DFT results

At the HSE06 level, Hf<sub>2</sub>InO<sub>12</sub>P<sub>3</sub> (space group R-3c) shows a calculated band gap of 5.59 eV.